{"formula": "B₃N₂P", "sg": "I4̄m2", "xc": "PBEsol", "lowest optical phonon at the zone centre (negative if imaginary) [cm⁻¹]": 349.7, "mean linear thermal expansion coefficient at 300 K [10⁻⁶/K]": 2.674, "thermal expansion coefficient across the c axis at 300 K [10⁻⁶/K]": 2.683, "thermal expansion coefficient along the c axis at 300 K [10⁻⁶/K]": 2.656, "mean Grüneisen parameter at 300 K": 0.879, "heat capacity at constant pressure at 300 K [J/(mol K)]": 69.00}
{"formula": "α-MgH2", "sg": "P42/mnm", "experiment": "heat capacity = 35.4 J/(mol K) (single crystal, 298 K), standard entropy = 31.1 J/(mol K) (single crystal, 298 K)", "xc": "PBEsol", "mean linear thermal expansion coefficient at 300 K [10⁻⁶/K]": 4.750, "mean Grüneisen parameter at 300 K": 0.363, "heat capacity at constant pressure at 300 K [J/(mol K)]": 36.15, "entropy at 298.15 K [J/(mol K)]": 31.83}
{"formula": "RhTe", "sg": "P6₃/mmc", "xc": "PBEsol", "entropy at 298.15 K [J/(mol K)]": 80.44}
{"formula": "chalcopyrite InLiTe₂", "xc": "PET-OMAD-S (machine-learned potential)", "mean linear thermal expansion coefficient at 300 K [10⁻⁶/K]": 13.03, "mean Grüneisen parameter at 300 K": 0.860, "heat capacity at constant pressure at 300 K [J/(mol K)]": 94.64, "entropy at 298.15 K [J/(mol K)]": 163.16}